Computed values

Q: What does r2SCAN+U+rVV10 give for AgVOF5 [P4]?
A: The unit cell volume is 121.6 Å³ and the number of atoms in the cell is 8.

Task: estimate the PET-OMAD-S (machine-learned potential) result for W4AlGe [I422].
Answer: unit cell volume (Z = 2) 180.1 Å³

Task: estimate the r2SCAN+rVV10 result for Sn2Te3 [R-3m].
Answer: unit cell volume (hexagonal axes, 15 atoms) 477.1 Å³

Task: estimate the MEAM (force field) result for MoPt2 [Immm].
Answer: unit cell volume 89.28 Å³, number of atoms in the cell 6 and volume per atom 14.88 Å³

Q: What does MEAM (force field) give for MnFe2Co [Cmmm]?
A: The unit cell volume is 93.57 Å³ and the number of formula units Z is 2.

Task: estimate the SevenNet-l3i5 (machine-learned potential) result for HfNbCN [P3m1].
Answer: unit cell volume (4 atoms) 46.96 Å³

Q: What does GGA-PBEsol give for Sc2TeS [R-3m]?
A: The volume of the unit cell (hexagonal axes) is 245.6 Å³ and the number of formula units Z is 3.

Task: estimate the GGA-PBEsol result for Nb6Mo5Ge [Immm].
Answer: volume of the unit cell (24 atoms) 391.0 Å³

Task: estimate the GGA-PBEsol result for Li2WO4-IV.
Answer: volume of the conventional unit cell 280.6 Å³ and number of atoms in the cell 28

Q: What does optB86b-vdW give for Cs2ZnGe3S8 [P21/c] (remark: it relaxed far from the starting structure)?
A: The cell volume (Z = 4) is 1513 Å³ and the volume per atom is 27.01 Å³.

Task: estimate the SevenNet-l3i5 (machine-learned potential) result for Zr2V2C3N [R-3m].
Answer: unit-cell volume (hexagonal axes) 262.2 Å³, number of atoms in the cell 24 and volume per atom 10.93 Å³

Task: estimate the GGA-PBEsol result for SiSn [I-4m2].
Answer: conventional cell volume (4 atoms) 84.17 Å³ and volume per atom 21.04 Å³

Task: estimate the r2SCAN+rVV10 result for La2CoIrGe2 [P-4m2].
Answer: conventional cell volume 127.8 Å³ and number of formula units Z 1

Q: What does GGA-PBEsol give for rock-salt SnS?
A: The unit-cell volume is 188.7 Å³, the number of atoms in the cell is 8 and the volume per atom is 23.58 Å³.

Q: What does HSE06 give for Sb4Te3 [R-3m]?
A: The cell volume (hexagonal axes) is 680.0 Å³ and the number of atoms in the cell is 21.

Task: estimate the PBE+D3(BJ) result for Cu3Bi2 [P-3m1].
Answer: volume of the conventional unit cell 98.63 Å³ and number of atoms in the cell 5

Task: estimate the r²SCAN result for Fe6H [P4/mmm].
Answer: conventional cell volume 72.59 Å³ and number of formula units Z 1

Q: What does r²SCAN give for Ca4BiTe2Br [I4/mmm]?
A: The cell volume is 516.9 Å³ and the number of formula units Z is 2.

Task: estimate the SevenNet-l3i5 (machine-learned potential) result for Ni5AlAs [P4/mmm].
Answer: unit-cell volume (Z = 1) 86.17 Å³

Q: What does PET-OMAD-S (machine-learned potential) give for CdZnSe2 [P63mc]?
A: The unit cell volume (8 atoms) is 201.5 Å³.

Q: What does GGA-PBEsol give for RbInS2 [C2/c]?
A: The cell volume (64 atoms) is 1878 Å³.

Q: What does GGA-PBEsol give for MgCuZn2O4 [I-42m]?
A: The unit-cell volume is 188.1 Å³ and the number of atoms in the cell is 16.

Task: estimate the r2SCAN+rVV10 result for AgCuS [Cmcm].
Answer: unit-cell volume 213.0 Å³ and number of atoms in the cell 12

Q: What does SCC-DFTB (tight binding) give for diamond cubic Si [Fd-3m]?
A: The unit-cell volume is 162.7 Å³ and the number of atoms in the cell is 8.